Q: What does r²SCAN + spin-orbit coupling give for electrons as charge carriers in BaCu2P2S6 in P-1, #2?
A: The peak relaxation-time-normalized power factor at 300 K is 13 ×10¹⁰ W/(m K² s), the peak relaxation-time-normalized power factor at 600 K is 30 ×10¹⁰ W/(m K² s) and the peak relaxation-time-normalized power factor at 900 K is 40 ×10¹⁰ W/(m K² s).

Q: What does r²SCAN+rVV10 with HSE06 band edges give for I on Te's site in BaTe3 in P-421m (site 4e at 0.2 0.7 0.5) (remark: further charges may be stable)?
A: The full width at half maximum of the emission band at 300 K for hole capture at charge 0 is 0.34 eV.

Task: estimate the r²SCAN result for Ta2AlB6 in P6/mmm, #191.
Answer: DOS(EF) 0.22 per eV per atom

Task: estimate the r²SCAN result for YCo3Si7 in R-3c, #167.
Answer: abs. cross section per particle volume (small sphere in water, 400–700 nm) 7.7 μm²/μm³ and abs. cross section per particle volume (small sphere in water, 700–1350 nm) 2.8 μm²/μm³